Simulation summary

| Formula | Space group | System | Functional | Remark | Result |
|---|---|---|---|---|---|
| Ta5Ru | C2/m, #12 | - | r2SCAN meta-GGA | - | density of states within about 0.2 eV of the Fermi energy 0.667 states/eV per atom |
| WAs2 | C2/m, #12 | +1.2% isotropic strain within the (010) plane | v2-sregTM | - | density of states within about 0.2 eV of the Fermi energy 0.396 states/eV per atom |
| W2Ru5 | R-3m, #166 | +1.2% isotropic strain within the (0001) plane | vdW-DF3-opt1 | - | density of states within about 0.2 eV of the Fermi energy 1.150 states/eV per atom |
| ScAgAlSn | Pmmm, #47 | - | HSE06 hybrid DFT | - | density of states within about 0.2 eV of the Fermi energy 0.264 states/eV per atom; average band velocity magnitude at EF 9.049 10⁵ m/s; Voigt–Reuss–Hill shear modulus 45.32 GPa; E_Hill 115.0 GPa; VRH Poisson's ratio 0.269; aggregate compressional wave velocity VP 4.752 km s⁻¹ |
| Mg4GaSn5(110) surface | P4/mmm, #123 | 4.7 Å thick layer | r2SCAN meta-GGA | - | density of states within about 0.2 eV of the Fermi energy 0.386 states/eV per atom |
| NaIn3 | I4/mmm, #139 | - | r²SCAN+rVV10 | - | density of states within about 0.2 eV of the Fermi energy 0.384 states/eV per atom; average band velocity magnitude at EF 10.97 10⁵ m/s |
| FeSnAl | I4mm, #107 | - | WC | - | density of states within about 0.2 eV of the Fermi energy 0.208 states/eV per atom; average band velocity magnitude at EF 5.524 10⁵ m/s; spin polarization around the Fermi energy 80.52 %; maximum atom-resolved spin moment 1.171 Bohr magnetons |
| InBi | P4/nmm, #129 | - | DFT-LDA | doubtful: the k-mesh, or the interpolation on it, may be too coarse | density of states within about 0.2 eV of the Fermi energy 0.271 states/eV per atom; average band velocity magnitude at EF 6.763 10⁵ m/s |